Calculated properties

* ZnGa2S4 (zinc gallium sulfide) [P-3m1], pressurized to 4 GPa: HSE06+D3 theoretical E_g 1.83 eV
* La-Y-Pd compound LaY2Pd9 [R-3m]: r²SCAN theoretical E_g 0.00 eV
* Co3(AsO4)2 [I-4]: HSE theoretical E_g 3.47 eV
* 2H-CuO2Sc, [0001], [11-20] shear strain component = +3.38%: GGA-PBEsol theoretical E_g 2.35 eV; vs observed: unstrained CuO2Sc (phase not stated): optical gap = 3.3 eV
* quadruple perovskite CaCu3Fe4O12 [Im-3]: HSE theoretical E_g 0.00 eV
* Cs2Fe(SO4)2·2H2O [P-1]: HSE theoretical E_g 4.36 eV
* LiTlRuCl6 (lithium thallium ruthenium chloride) [P312]: HSE theoretical E_g 1.48 eV
* Ba3FeBi2O9 (barium iron bismuth oxide) [P-3m1], pressurized to 6 GPa: PBEsol+DMFT theoretical E_g 0.00 eV
* PtAgSb6 (platinum silver antimonide) [C2/m]: r²SCAN+rVV10 theoretical E_g 0.00 eV
* Mg2CdZnTe4 [P-4m2], +1% biaxial strain in the (110) plane: TASK theoretical E_g 2.85 eV
* HfK2O6Te [Fm-3m]: GGA-PBEsol theoretical E_g 2.44 eV
* Ti-Hf compound Ti5Hf [Amm2], lattice fixed to that of Ti5Ta: LDA theoretical E_g 0.00 eV